orthorhombic PdSbO₄ (Cmmm, no. 65) | r2SCAN meta-GGA | plasma energy 3.17 eV | rms electron group velocity at EF 4.88 ×10⁵ m/s | ρ·λ 24.6 ×10⁻¹⁶ Ω m² | lowest free-carrier plasma energy 1.85 eV | largest intraband plasma frequency 4.47 eV | figure of merit ρλ along the optimal transport axis 13.6 ×10⁻¹⁶ Ω m²
hexagonal CuMnS₂ (copper manganese sulfide) (P6₃/mmc, no. 194) | DFT (PBEsol) | E_form -0.4 eV per atom
huntite-type LaFe₃(BO₃)₄(11-23) surface, outermost layer O, subsurface 2 O and LaO, from the bulk band edges | HSE06 hybrid DFT | surface electron affinity (EA) 3.8 eV
tetragonal SrS₂ (strontium sulfide) (I4/mcm, no. 140), p-type conduction | r2SCAN + SOC | maximum power factor divided by relaxation time at room temperature 4.5 ×10¹⁰ W/(m K² s) | maximum power factor divided by relaxation time at 600 K 13 ×10¹⁰ W/(m K² s) | maximum power factor divided by relaxation time at 900 K 26 ×10¹⁰ W/(m K² s)
orthorhombic KY₂CuS₄ (potassium yttrium copper sulfide) (Cmcm, no. 63) | r2SCAN meta-GGA | m*_DOS (electrons) 0.97 m0 | effective density of states for electrons at room temperature 2.4e+19 cm⁻³ | energy separation to the next conduction band 0.00 eV | hole effective mass 0.97 m0 | valence band DOS mass 1.3 m0 | hole effective density of states (Nv) at room temperature 3.9e+19 cm⁻³
tetragonal La₂NiZn₃Ge₄ (lanthanum nickel zinc germanide) (P-4m2, no. 115) | r2SCAN meta-GGA | orbital-resolved DOS at EF for La 5d (eV⁻¹ per La atom) 0.35 | orbital-resolved DOS at EF for La 4f (eV⁻¹ per La atom) 0.10 | orbital-resolved DOS at EF for Ni 3d (eV⁻¹ per Ni atom) 0.58 | orbital-resolved DOS at EF for Zn 3d (eV⁻¹ per Zn atom) 0.014 | orbital-resolved DOS at EF for Ge 4s (eV⁻¹ per Ge atom) 0.042 | orbital-resolved DOS at EF for Ge 4p (eV⁻¹ per Ge atom) 0.32
rhombohedral ordered CdTe₀.₂₅Se₀.₇₅ (R3m, no. 160) | r2SCAN+rVV10 and r2SCAN | Frohlich constant for electrons 0.326 | conduction-band polaron binding energy 7.9 meV | electron effective mass including polaronic renormalisation 0.090 m0 | valence-band Fröhlich constant 0.997 | polaron binding energy Ep (holes) 24 meV
orthorhombic Sr₂Ru₄Si₃Ge (Amm2, no. 38), pressurized to 5 GPa | r2SCAN meta-GGA | minimum optical phonon frequency ω_min at the Γ point (imaginary modes negative) 125.8 cm-1